Q: What does r2SCAN+SOC give for p-type transport in monoclinic CuGaTeS (space group Cc) (remark: The undoped crystal's own electrons and holes change the coefficient by 10 μV/K or more up to 10¹⁸ per cm³ at 900 K, and the second set's often at heavier doping and lower temperature too. Those values hang on the gap, and on giving electrons and holes the same relaxation time. r2SCAN usually makes a gap too narrow. HSE06 gives these bands a gap of 1.55 eV)?
A: The Seebeck coefficient at 900 K (doping 1e+18 per cm³) is 597 μV/K, the Seebeck coefficient at 900 K (doping 1e+19 per cm³) is 480 μV/K, the Seebeck coefficient at 900 K (doping 1e+20 per cm³) is 296 μV/K and the Seebeck coefficient at 900 K (doping 1e+21 per cm³) is 152 μV/K.